| compound | space group | theory | remark | result |
|---|---|---|---|---|
| VTi3Si2Ge2 | Pmmm | PBEsol | - | unit-cell volume (8 atoms) 115.9 Å³ |
| tetragonal Ni8Cu | I4/mmm, no. 139 | SevenNet-l3i5 (machine-learned potential) | - | volume of the unit cell (18 atoms) 196.0 Å³ |
| ZrNb2 | Fmmm | vdW-DF3-opt2 | - | unit cell volume 231.7 Å³; number of formula units Z 4 |
| monoclinic C6H6Cl2CuN4 | P21, no. 4 | r²SCAN+rVV10 | - | conventional cell volume (38 atoms) 418.4 Å³; volume per atom 11.01 Å³ |
| Cr4In | I4/m | PBEsol | not the ground state; doubtful | conventional cell volume (Z = 2) 128.1 Å³; volume per atom 12.81 Å³ |
| orthorhombic Y2ScZr | Amm2, no. 38 | r²SCAN | - | unit-cell volume 227.9 Å³; number of formula units Z 2; volume per atom 28.49 Å³ |
| tetragonal Mg4ZnSeTe4 | I-4m2, no. 119 | PBEsol | - | cell volume V 614.7 Å³; number of formula units Z 2 |
| KCuTe | P63/mmc | r²SCAN | - | unit cell volume (6 atoms) 171.8 Å³; volume per atom 28.63 Å³ |
| monoclinic MoCo3Ni3 | P21/m, no. 11 | r²SCAN | - | unit cell volume 626.6 Å³; number of atoms in the cell 56; volume per atom 11.19 Å³ |
| trigonal CsCaYCl6 | P312, no. 149 | r²SCAN+rVV10 | - | unit cell volume 316.8 Å³; number of atoms in the cell 9; volume per atom 35.20 Å³ |
| tetragonal PrAu2Si2 | I4/mmm, no. 139 | r²SCAN | - | cell volume (10 atoms) 192.1 Å³ |
| hexagonal Nb2CN | P63/mmc, no. 194 | PBEsol | - | unit cell volume 173.4 Å³; number of atoms in the cell 16 |
| hexagonal ZrPd3 | P63/mmc, no. 194 | r²SCAN | - | cell volume (8 atoms) 128.2 Å³ |
| hexagonal TaNbN2 | P-6m2, no. 187 | PBEsol | - | cell volume V 42.59 Å³; number of formula units Z 1 |
| rhombohedral RbOsF6 | R-3m, no. 166 | r²SCAN | - | unit cell volume (hexagonal axes, 24 atoms) 394.8 Å³ |
| D019 ZrNi3 | P63/mmc | r²SCAN | - | volume of the unit cell 102.6 Å³; number of formula units Z 2 |
| monoclinic La2Ni3Si2 | C2/m, no. 12 | r²SCAN | - | unit cell volume 249.9 Å³; number of atoms in the cell 14 |
| orthorhombic FeP2 | Immm, no. 71 | r²SCAN | doubtful: it relaxed to a cell whose proportions differ from the given one's by over 8% | volume of the unit cell (Z = 2) 75.74 Å³; volume per atom 12.62 Å³ |
| monoclinic Sr3ScInSb4 | Cc, no. 9 | r²SCAN | - | conventional cell volume (36 atoms) 1268 Å³ |
| CsIn2SbO6 | C2/m | r²SCAN | - | conventional cell volume (Z = 2) 386.4 Å³; volume per atom 19.32 Å³ |
| cubic SnSiO4 | F-43m, no. 216 | PBE | - | unit cell volume 547.1 Å³; number of atoms in the cell 24 |
| monoclinic HfVN2F2 | Pm, no. 6 | PET-OMat-S (machine-learned potential) | - | unit cell volume (Z = 1) 74.09 Å³ |
| B2 YRh | Pm-3m, no. 221 | r²SCAN | - | cell volume V 39.86 Å³; number of formula units Z 1; volume per atom 19.93 Å³ |
| tetragonal CaCo2Pb2 | I4/mmm, no. 139 | PET-OMat-S (machine-learned potential) | - | unit cell volume 221.5 Å³; number of atoms in the cell 10 |
| hexagonal ZrTiSi | P-62m, no. 189 | r²SCAN+rVV10 | - | volume of the conventional unit cell (Z = 3) 157.4 Å³ |
| HfZrO | P3m1 | SCAN+rVV10 | - | unit cell volume 46.20 Å³; number of formula units Z 1 |
| trigonal Na2IrBr6 | P-31m, no. 162 | r²SCAN+rVV10 | - | cell volume V (9 atoms) 257.2 Å³ |
| tetragonal CaCoMnGe2 | I-4m2, no. 119 | PET-OMat-S (machine-learned potential) | - | unit cell volume (10 atoms) 170.7 Å³ |
| monoclinic Rh2PtAl4 | C2/m, no. 12 | PBEsol | - | volume of the unit cell (Z = 2) 205.8 Å³ |
| Sr4PbO5 | I4/m | HSE06 | - | unit-cell volume (Z = 2) 344.0 Å³; volume per atom 17.20 Å³ |
| orthorhombic CsNa2YBi2 | Pmc21, no. 26 | r²SCAN | - | cell volume V 465.7 Å³; number of atoms in the cell 12 |
| monoclinic Hf2N2O | C2/c, no. 15 | PBEsol | - | unit cell volume 244.9 Å³; number of atoms in the cell 20 |